DFT results

Compound & Space group & Theory & Result \\
\hline
SnSe$_2$ & Fd$\bar{3}$m & the study of doping limits (r2SCAN+rVV10, against HSE06's band edges) & p-type doping limit above the valence-band top 0.40 eV; n-type doping limit below the conduction-band bottom -1.20 eV \\
AgMg2GaSe4 & Pmn21 & the study of doping limits (r2SCAN+rVV10, against HSE06's band edges) & p-type doping limit above the valence-band top 0.73 eV; n-type doping limit below the conduction-band bottom 0.66 eV; lower doping limit 0.66 eV \\